Al₂CS (space group #160) by HSE06@PBE -> calculated widest gap near the Fermi level 1.723 eV, calculated gap between filled and empty levels 1.723 eV
WO₃ (space group #63), neutral Hᵢ, simulation box of 32 atoms by PBE -> calculated widest gap near the Fermi level 1.025 eV, calculated gap between filled and empty levels 1.025 eV; vs experimental value: undoped WO3 (phase not stated): band gap 2.7 eV (indirect, approximate)
KI (space group #71), Te_I, 12.5% Te-doped, under -2.25% (110) epitaxial strain by RPBE+D3 -> calculated widest gap near the Fermi level 3.244 eV, calculated gap between filled and empty levels 0.105 eV; vs experimental value: undoped KI (B1 (NaCl-type), Fm-3m): band gap 6.2 eV
Cd₂Zn₄Se₃Te₃ (space group #156) by WC -> calculated widest gap near the Fermi level 0.651 eV, calculated gap between filled and empty levels 0.651 eV